At the r2SCAN level, ordered ScSe0.5Te0.5 (space group R3m) shows a cell volume V (hexagonal axes) of 277.3 Å³, a number of atoms in the cell of 12 and a volume per atom of 23.11 Å³. According to PBE, scandium titanium tantalum oxide (ScTiTaO6) (space group P42nm) has a volume of the unit cell (Z = 2) of 209.5 Å³ and a volume per atom of 11.64 Å³. According to r2SCAN, intermetallic Hf5Nb3 (space group P3m1) has a volume of the conventional unit cell (24 atoms) of 494.6 Å³ and a volume per atom of 20.61 Å³. At the r2SCAN+rVV10 level, Mg(N3)2 (space group C2/m) shows a unit-cell volume of 176.1 Å³, a number of formula units Z of 2 and a volume per atom of 12.58 Å³. According to PBEsol, samarium chromium germanide (SmCrGe3) (space group P63/mmc) has a volume of the conventional unit cell (10 atoms) of 177.7 Å³ and a volume per atom of 17.77 Å³. At the r2SCAN+rVV10 level, ThSiO4 (space group P21/c) shows a volume of the unit cell of 295.7 Å³ and a number of atoms in the cell of 24. According to MACE-MPA-0 (machine-learned potential), Nb2WCN2 (space group P3m1) has a cell volume V (6 atoms) of 64.43 Å³. According to r2SCAN, calcium mercury oxide (CaHg2O2) (space group C2/m) has a unit cell volume (20 atoms) of 376.8 Å³.